* C10HgMn2O10 in P-1, +3% biaxial strain parallel to (010): HSE06 theoretical smallest direct gap 3.711 eV
* InCdGaF6 in P312, +2.4% biaxial strain in the (0001) plane: HSE06 theoretical smallest direct gap 3.810 eV
* Zn6MgS6Se in R3m: PBEsol theoretical smallest direct gap 1.563 eV
* HgCd2S3 in P6_3mc: SCAN+rVV10 theoretical smallest direct gap 0.663 eV
* CoSBr in C2/m: LDA theoretical smallest direct gap 0.311 eV
* rutile tin dioxide, (101) face, 8.0 Å thick film: HSE06 theoretical smallest direct gap 2.246 eV [experiment: bulk SnO2 (P42/mnm): band gap = 3.6 eV (0 K)]
* chalcopyrite magnesium germanium arsenide, under 4.5 GPa pressure: HSE06 theoretical smallest direct gap 1.719 eV
* barium selenide in P6_3/mmc: DD-r2SCANH theoretical smallest direct gap 3.372 eV [experiment: BaSe (NaCl structure, Fm-3m): smallest direct gap = 3.66 eV (2 K, at X)]
* Zn2Mg3S3Se2 in R3m, under 2 GPa pressure: PBEsol theoretical smallest direct gap 2.082 eV
* KHI2 in I4/mcm, +3% biaxial strain in the (001) plane: DD-r2SCANH theoretical smallest direct gap 5.989 eV
* PtSSe in C2/m, +2.4% equibiaxial strain in (100), other strain components zero: vdW-DF-cx theoretical smallest direct gap 0.761 eV
* chalcopyrite copper indium diselenide: HLE17 theoretical smallest direct gap 0.462 eV [experiment: band gap = 1.01 eV (tetragonal, direct)]